Computed values

## cubic AlSb (F-43m, No. 216)
LDA results
volume of the unit cell (Z = 4): 230.7 Å³
volume per atom: 28.84 Å³

## monoclinic TlSc3Te5 (C2/m, No. 12)
HSE06 results
volume of the unit cell: 2364 Å³
number of atoms in the cell: 72

## CsCu2Ti2Te8 (Cm)
r2SCAN+rVV10 results
volume of the unit cell (Z = 2): 795.9 Å³
volume per atom: 30.61 Å³

## YSc5N6 (P-3m1)
BEEF-vdW results
volume of the unit cell (Z = 1): 145.0 Å³

## monoclinic CaAgSn (C2, No. 5)
PBEsol results
volume of the unit cell: 283.7 Å³
number of atoms in the cell: 12

## KSrVO4 (Pnma)
PET-OMAD-S (machine-learned potential) results
volume of the unit cell: 424.7 Å³
number of atoms in the cell: 28

## monoclinic BiSb3Se6 (Cm, No. 8)
rev-vdW-DF2 results
volume of the unit cell (20 atoms): 549.7 Å³

## orthorhombic Ag2SiSe3 (Cmc21, No. 36)
r2SCAN+rVV10 results
volume of the unit cell: 579.8 Å³
number of formula units Z: 4